Compound & Space group & Case & Method & Remark & Result \\
\hline
3R-CaSi2 & R-3m & - & LDA & - & average DOS within approximately ±0.2 eV of the Fermi level 0.249 states/eV per atom; average electron speed at the Fermi level 4.112 10⁵ m/s \\
rhombohedral Au5Pd & R32 & - & PBEsol & - & average DOS within approximately ±0.2 eV of the Fermi level 0.315 states/eV per atom; orientationally averaged unscreened plasma frequency 7.590 eV; bare in-plane plasma frequency ωp,ab 7.847 eV; Drude plasma energy ħω_p along the c axis 7.048 eV; direction-averaged resistivity scaling figure of merit (ρ0λ) 9.123 10⁻¹⁶ Ω m²; ab-plane ρ × λ 8.614 10⁻¹⁶ Ω m² \\
hexagonal CoTe & P63/mmc & - & r2SCAN & doubtful & average DOS within approximately ±0.2 eV of the Fermi level 0.724 states/eV per atom \\
tetragonal Hf2TiZrN4 & I-4m2 & - & r2SCAN & - & average DOS within approximately ±0.2 eV of the Fermi level 0.347 states/eV per atom \\
cubic HfRh3 & Pm-3m & - & LAK & - & average DOS within approximately ±0.2 eV of the Fermi level 0.830 states/eV per atom; average electron speed at the Fermi level 4.522 10⁵ m/s \\
BiScInN3 & I4mm & on the lattice of YScInN3 & r2SCAN & - & average DOS within approximately ±0.2 eV of the Fermi level 0.073 states/eV per atom \\
cubic Cu3Sn & Fm-3m & with the lattice vectors of Cu3Al & PBEsol & - & average DOS within approximately ±0.2 eV of the Fermi level 0.184 states/eV per atom; average electron speed at the Fermi level 13.38 10⁵ m/s; orientationally averaged unscreened plasma frequency 8.404 eV; direction-averaged resistivity scaling figure of merit (ρ0λ) 9.150 10⁻¹⁶ Ω m² \\
tetragonal ZrGeSb & P4/nmm & - & LDA & - & average DOS within approximately ±0.2 eV of the Fermi level 0.328 states/eV per atom \\